K₂HfS₃ in Cmcm, no. 63 / HSE / computed band gap Eg 2.70 eV
CsCl-type RhIn, (001) biaxial strain, ε = -3% / PBEsol+DMFT / computed band gap Eg 0.00 eV
Zn₃LaAl₈ in P3m1, no. 156 / HSE / computed band gap Eg 0.00 eV
Ca₃PbTe₄ in Cmmm, no. 65 / HSE / computed band gap Eg 2.69 eV
La₂NiSi in Amm2, no. 38 / r²SCAN / computed band gap Eg 0.00 eV
Ag₂HgGeS₃Te in Cm, no. 8, (001) biaxial strain, ε = -1.5% / GGA-PBEsol / computed band gap Eg 0.00 eV
Ga₂AlBP₄ in P4̄2m, no. 111 / evGW@r2SCAN / computed band gap Eg 1.92 eV
HgSbP in C2 / r2SCAN+rVV10 / computed band gap Eg 0.00 eV
Ca2Ga2O5 in Ima2 / DD-r2SCANH with spin-orbit coupling / computed band gap Eg 5.38 eV
alpha-Sn in Fd-3m, +2.4% biaxial strain in the (001) plane / HSE (remark: doubtful) / computed band gap Eg 0.36 eV; vs experimental value: unstrained Sn (α (gray tin), Fd-3m): band gap = 0.0 eV (zero-gap)
ordered Hg₀.₂Zn₀.₈Te in R3m, no. 160, under uniaxial strain of +3% in the [11̄00] direction / HSE / computed band gap Eg 1.16 eV
Rb₂MnGeS₄ in Fddd, no. 70 / HSE / computed band gap Eg 3.12 eV
chromium(III) oxychloride in Pmmn, no. 59 / HSE / computed band gap Eg 3.29 eV; vs experimental value: band gap = 3.2 eV
Cu₁₆OsMo₇O₃₂ in P1, no. 1 / HSEsol / computed band gap Eg 1.51 eV
PbCuAsO₄ in P1̄, no. 2 / HSE / computed band gap Eg 3.29 eV
Ir₂AgAuSn₈ in I4/mmm, no. 139, [001]–[100] shear strain: +4.5% / r2SCAN+SOC / computed band gap Eg 0.00 eV
Sr₆Ca₂CuCo₇O₂₄ in P1, no. 1 / HSE / computed band gap Eg 0.00 eV
hexagonal Cs₂NaFeF₆ in R3̄m, no. 166 / HSE / computed band gap Eg 5.21 eV
ordered GaP₀.₇₅As₀.₂₅ in Amm2, no. 38 / optPBE-vdW / computed band gap Eg 0.99 eV; vs experimental value: GaP0.75As0.25 (alloy, F-43m): band gap = 2.12 eV (300 K, indirect, single-crystal epitaxial film, optical measurement)
Na₄Pu₃HfS₈ in R3̄m, no. 166 / r²SCAN / computed band gap Eg 0.00 eV
BaSrMgNbO6 in F-43m / HSE / computed band gap Eg 0.00 eV
YNi2Ge2 in I4/mmm / HSE / computed band gap Eg 0.00 eV
LiLuNiSn in F-43m / r²SCAN / computed band gap Eg 0.49 eV
Rb₃Na₂NpF₉ in P3̄m1, no. 164 / HSE / computed band gap Eg 4.18 eV
ordered In₀.₂₅Ga₀.₂₅Al₀.₅N in R3̄m, no. 166, under 5 GPa / DD-RSH-CAM / computed band gap Eg 4.11 eV
ScSbSe3 in P21/m / GW (G0W0@r2SCAN) / computed band gap Eg 1.45 eV
GaPaCl₅ in C2/c, no. 15 / HSE / computed band gap Eg 3.29 eV
CsCdVCl₆ in C2, no. 5 / HSE / computed band gap Eg 3.06 eV
ordered Hf₀.₅Ti₀.₅O₂ in I4₁/a, no. 88 / HSE / computed band gap Eg 4.97 eV; vs experimental value: Hf0.5Ti0.5O2 (orthorhombic, Pbcn): optical gap = 3.42 eV (nanostructure, nanocrystalline sputtered film, allowed indirect transition, optical transmission)
Sr2Fe3O3Se2 in Pbam / HSE / computed band gap Eg 3.22 eV
K₃ThCl₇ in Cm, no. 8 / r2SCAN+rVV10 / computed band gap Eg 4.72 eV
ordered Mg₀.₅Zn₀.₅O in P6̄m2, no. 187 / Hartree-Fock / computed band gap Eg 11.61 eV; vs experimental value: Mg0.5Zn0.5O (alloy): band gap = 4.5 eV (film)